DFT results

Bi₄Au₃La₃ (I4̄3d) was studied in DFT-HSE06, where its computed minimum direct band gap equals 0.77 eV. VAgK₂Se₄ (Fddd) was studied in DFT-HSE06, where its computed minimum direct band gap equals 2.00 eV and its computed electronic band gap Eg with SOC included equals 1.91 eV.